Computed values

Formula; Symmetry; Functional; Result
lithium fluoride; Fm-3m; r2SCAN+SOC; "cell volume V 63.45 Å³; number of formula units Z 4"
Be4ZnS5; Cmc21; r2SCAN; volume of the unit cell (40 atoms) 617.6 Å³
CuRh2Zr6; I4/mcm; r2SCAN; "cell volume V 700.2 Å³; number of atoms in the cell 36; volume per atom 19.45 Å³"
ordered Hg0.3125Cd0.6875P2; P1; r2SCAN+rVV10; unit cell volume (48 atoms) 1103 Å³
N2BrCl; R3m; r2SCAN+D4; "cell volume (hexagonal axes) 350.4 Å³; number of formula units Z 3"
Nb3YC3; R3m; r2SCAN; unit cell volume (hexagonal axes, Z = 3) 287.7 Å³
Ba4AsOTe; Cmcm; r2SCAN+rVV10; volume of the conventional unit cell (Z = 4) 950.0 Å³
TiHf2N; Amm2; r2SCAN; "unit cell volume 128.7 Å³; number of atoms in the cell 8"